Computed values

* CuFr5Sb2 [R-3m]: r2SCAN+rVV10 electrons per atom (filled shells, Cu 3d) 9.8, band centre from the valence band top (filled shells, Cu 3d) -1.93 eV, electrons per atom (filled shells, Sb 5s) 1.8, band centre from the valence band top (filled shells, Sb 5s) -7.88 eV, electrons per atom (filled shells, Sb 5p) 4.7, band centre from the valence band top (filled shells, Sb 5p) -0.95 eV
* Mo6O24Zn7 [P-1]: r2SCAN+U electrons per atom (filled shells, Zn 3d) 9.9, band centre from the valence band top (filled shells, Zn 3d) -6.45 eV, electrons per atom (filled shells, Mo 4d) 3.4, band centre from the valence band top (filled shells, Mo 4d) -6.15 eV, electrons per atom (filled shells, O 2p) 4.9, band centre from the valence band top (filled shells, O 2p) -4.88 eV
* InPdTe3Ti [P21/m]: r2SCAN+rVV10 electrons per atom (filled shells, Pd 4d) 9.3, band centre from the Fermi level (filled shells, Pd 4d) -2.95 eV, electrons per atom (filled shells, In 5s) 1.7, band centre from the Fermi level (filled shells, In 5s) -3.76 eV, electrons per atom (filled shells, In 5p) 1.3, electrons per atom (filled shells, Ti 3d) 2.8
* LaNi2GeP [I4mm]: DFT (r2SCAN) electrons per atom (filled shells, Ge 4s) 1.4, band centre from the Fermi level (filled shells, Ge 4s) -9.10 eV, electrons per atom (filled shells, Ge 4p) 2.9, band centre from the Fermi level (filled shells, Ge 4p) -3.42 eV, electrons per atom (filled shells, P 3p) 3.7, band centre from the Fermi level (filled shells, P 3p) -4.38 eV